tetragonal BeZnGe2As4 (space group I-4) (+2.25% shear strain between [100] and [001]) was studied in PET-MAD-S 1.6+D3(BJ) (machine-learned potential) (remark: without LO-TO splitting), where its highest Γ-point phonon frequency equals 523 1/cm. cubic Mg2LuAg (space group F-43m) was studied in DFT-LDA, where its average DOS within approximately ±0.2 eV of the Fermi level equals 0.613 states/eV per atom and its ⟨vF⟩ equals 4.879 10⁵ m/s. tetragonal RbZn4As3 (space group P4/mmm) was studied in r²SCAN, where its shortest Zn–As bond length equals 2.49 angstrom and its shortest Rb–As bond length equals 3.67 angstrom. Within r²SCAN+U, tetragonal PtTiO4 (space group I41md) is found to have a B0 of 247 GPa. Within r²SCAN, CeCu6O8Br (space group Fm-3m) is found to have a real part of the dielectric constant at a wavelength of 633 nm of 6.5 and an imaginary dielectric function ε2(633 nm) of 5.4. Within r²SCAN, tetragonal Ta3In (space group P4/mmm) is found to have a calculated band gap including spin-orbit coupling of 0.00 eV. Within r²SCAN, tetragonal Ca2Pd4ZnSb3 (space group P-4m2) is found to have an average Bader volume per Ca atom of 14.9 Å3, an average Bader volume per Pd atom of 22.6 Å3, an average Bader volume per Zn atom of 16.2 Å3 and an average Bader volume per Sb atom of 25.9 Å3. trigonal NdPmO2S (space group P3m1) was studied in r²SCAN (remark: 4f levels left out), where its energy above the convex hull equals 1 meV/atom and its density equals 6.37 g cm⁻³. tetragonal CaAuCuSi2 (space group I-4m2) (on the lattice of CaNiCuSi2) was studied in r²SCAN, where its average DOS within approximately ±0.2 eV of the Fermi level equals 0.248 states/eV per atom, its polarization-averaged intraband plasma energy equals 5.893 eV, its in-plane Drude plasma frequency equals 5.668 eV, its unscreened plasma frequency along c equals 6.319 eV, its directionally averaged resistivity–mean free path product equals 13.44 10⁻¹⁶ Ω m² and its resistivity–mean free path product in the basal plane equals 14.66 10⁻¹⁶ Ω m². Within r²SCAN+rVV10, monoclinic NaGeVSe3 (space group P21/m) is found to have an energy above the convex hull of 35 meV/atom, a crystal binding energy relative to isolated atoms of 3.89 eV per atom and a density of 4.66 g cm⁻³. tetragonal Zr5Ru4Ga (space group P4/mmm) was studied in r²SCAN, where its average Bader volume per Zr atom equals 13.7 Å3, its average Bader volume per Ru atom equals 21.6 Å3 and its average Bader volume per Ga atom equals 21.1 Å3. hexagonal NdVGe3 (space group P63/mmc) was studied in r²SCAN, where its ε″ (interband, 0.5 eV) equals 15, its ε″ (interband, 0.75 eV) equals 8.6, its ε″ (interband, 1 eV) equals 17, its ε″ (interband, 1.25 eV) equals 31, its ε″ (interband, 1.5 eV) equals 26 and its ε″ (interband, 2 eV) equals 31. cubic BN (space group F-43m) (+3.6% uniaxial strain along [001], other dimensions held) was studied in PET-OMAD-S (machine-learned potential), where its lowest Γ-point phonon frequency excluding acoustic modes (imaginary reported as negative) equals 973.6 1/cm. Within HSE, tetragonal AgHg2BS4 (space group I-4) is found to have a calculated min. direct gap of 1.31 eV and a calculated band gap including spin-orbit coupling of 1.31 eV. rhombohedral Nb2CSe2 (space group R-3m) was studied in r²SCAN+rVV10, where its DOS(EF) equals 0.20 per eV per atom. hexagonal ZrRhSn (space group P-62m) was studied in r²SCAN, where its formation enthalpy equals -0.82 eV per atom.